Computed values

formula; space group; case; method; computed band gap [eV]
Rh4Ni; I4/m; (100) surface, 8.8 Å film; HSE06; 0.0